crystal  space group  theory  remark  result
Au$_{3}$Na$_{2}$Si$_{2}$  C2/m, no. 12  r²SCAN  -  V/N 19.4 Å³/atom
Bi3TiNbO9  I4mm  r²SCAN  -  electron DOS effective mass 1.0 m0; electron effective density of states (Nc) at 300 K 2.7e+19 cm⁻³; energy separation between the two lowest conduction bands 0.10 eV; hole eff. mass 1.3 m0; density-of-states mass m$_{d}$* for holes 3.2 m0; effective DOS N$_{v}$ (T = 300 K) 1.5e+20 cm⁻³
β-tricadmium tellurate  -  r²SCAN + SOC  The undoped crystal's own electrons and holes change the coefficient by 10 μV/K or more up to 10¹⁸ per cm³ at 900 K, and the second set's often at heavier doping and lower temperature too. Those values hang on the gap, and on giving electrons and holes the same relaxation time. r2SCAN usually makes a gap too narrow. HSE06 gives these bands a gap of 2.44 eV  σ/τ (undoped, 900 K) 0.0036 ×10¹⁸ per Ω m s
As$_{3}$Co$_{2}$Nb  P$\bar{6}$m2, no. 187  r²SCAN+rVV10  -  ρ 8.19 g/cm³; decomposition energy (negative if stable) 32 meV atom⁻¹; cohesive energy (E$_{coh}$) 4.72 eV atom⁻¹; Fermi-level density of states 0.56 per eV per atom
C$_{16}$H$_{30}$N$_{4}$O$_{2}$S$_{2}$  P$\bar{1}$, no. 2  r²SCAN+rVV10  -  elastic stiffness constant C$_{45}$ 2.5 GPa; elastic stiffness constant C$_{46}$ -0.6 GPa; elastic stiffness constant C$_{56}$ -1.1 GPa
C$_{26}$H$_{16}$F$_{8}$P$_{2}$  P$\bar{1}$, no. 2  r²SCAN+rVV10  -  number of 2p electrons per carbon atom in filled states 2.7; barycentre of the filled part of the C 2p band referenced to the valence band edge E$_{v}$ -5.43 eV; number of 1s electrons per hydrogen atom in filled states 0.7; barycentre of the filled part of the H 1s band referenced to the valence band edge E$_{v}$ -6.24 eV; number of 3p electrons per phosphorus atom in filled states 2.8; barycentre of the filled part of the P 3p band referenced to the valence band edge E$_{v}$ -3.09 eV
HgMg$_{3}$Se$_{2}$Te$_{2}$  Cmm2, no. 35  HSE  doubtful: it includes the strain energy of another functional's geometry  mixing energy relative to HgMg$_{3}$Se$_{4}$ and HgMg$_{3}$Te$_{4}$ in the P$\bar{4}$3m structure 16.74 meV atom⁻¹
Mo$_{3}$Se$_{2}$Te$_{6}$W  P$\bar{6}$m2, no. 187  r²SCAN+rVV10  -  E_above_hull 27 meV atom⁻¹; cohesive energy (E$_{coh}$) 4.26 eV atom⁻¹; ρ 7.94 g/cm³; formation energy per atom including spin-orbit coupling -0.344 eV atom⁻¹